Crystal & Symmetry & Case & Functional & Remark & Result \\
\hline
triclinic SbAsI$_{4}$Br$_{2}$ & P1, no. 1 & - & DFT-HSE06 & - & computed smallest direct gap 2.87 eV \\
triclinic MoSCl & P-1, no. 2 & gap: HSE06, wavelength: 589, thickness: 500 & r²SCAN with independent particles and HSE06's gap, where absorption reaches 1 per μm & by direct transitions alone, 0.41 eV above the indirect gap & E(α = 1 μm⁻¹) 1.70 eV \\
cubic LiPd$_{2}$Sn & Fm-3m, no. 225 & - & DFT-r2SCAN & - & total magnetic moment per atom 0.00 μB per atom \\
hexagonal KNi$_{2}$SbTe$_{2}$ & P6$_{3}$/mmc, no. 194 & - & DFT-r2SCAN & - & density 6.26 g cm⁻³; energy above the convex hull of competing phases 28 meV atom⁻¹; atomization energy per atom 3.34 eV atom⁻¹; density of states at the Fermi energy 0.39 per eV per atom \\